First-principles data

DFT-r2SCAN gives Al12Pt7Sc2 in P-6, no. 174 an energy above the ground-state hull of 88 meV atom⁻¹, a cohesive energy of the solid of 5.30 eV per atom, an electronic density of states at the Fermi level N(EF) of 0.33 per eV per atom, a γ_bare of 16.4 mJ/(mol K²), a mass per unit volume of 8.63 g/cm3 and a formation energy per atom including spin-orbit coupling of -0.965 eV per atom.